Calculations on gallium aluminum arsenide (GaAlAs2) (Pmn21) with GFN1-xTB (tight binding) yield a unit cell volume of 182.5 Å³ and a number of formula units Z of 2.
Calculations on the Y-Pt compound YPt2 (Fd-3m) with PBE yield a conventional cell volume of 455.8 Å³, a number of formula units Z of 8 and a volume per atom of 18.99 Å³.
Calculations on C1 Mo2 N1 Ti2 (I-4m2) with PBE yield a unit cell volume of 153.1 Å³, a number of formula units Z of 2 and a volume per atom of 12.76 Å³.
With PBEsol, we obtain for the Ru-Co compound RuCo5 (P-62m) a unit-cell volume (6 atoms) of 64.48 Å³ and a volume per atom of 10.75 Å³.
With HSE06, we obtain for K6 O2 Te1 (P-31m) a conventional cell volume of 312.6 Å³ and a number of atoms in the cell of 9.
With MS-B86bl, we obtain for strontium cobalt silicide (SrCoSi) (P4/nmm) a unit cell volume of 139.5 Å³ and a number of atoms in the cell of 6.
With r²SCAN, we obtain for the Ba-Au-Cu-Zn compound BaAuCuZn (R3m) a conventional cell volume (hexagonal axes, 12 atoms) of 288.7 Å³.
With r²SCAN+rVV10, we obtain for lead zirconium chloride (PbZrCl2) (P-6m2) a unit-cell volume of 105.3 Å³ and a number of formula units Z of 1.
Calculations on Ac7Pt4As6 (R-3m) with r²SCAN yield a cell volume V (hexagonal axes) of 1453 Å³ and a number of formula units Z of 3.
Calculations on MgAs2TiS6 (R3) with PET-OMat-S (machine-learned potential) yield a unit-cell volume (hexagonal axes, 30 atoms) of 669.6 Å³.
Calculations on Bi2 Cl1 O4 Y1 (P4/mmm) with HSE06 yield a unit cell volume of 133.4 Å³ and a number of formula units Z of 1.
With PBE, we obtain for barium zinc silicide (BaZn2Si2) (Imm2) a unit cell volume of 210.7 Å³ and a number of formula units Z of 2.